First-principles data

tetragonal ZnF2 (110)/cubic ZnS (110) was studied in r2SCAN+rVV10 with HSE06 band edges, where its band offset VBM(ZnF2) − VBM(ZnS) equals -3.17 eV and its band offset CBM(ZnF2) − CBM(ZnS) equals -0.418 eV.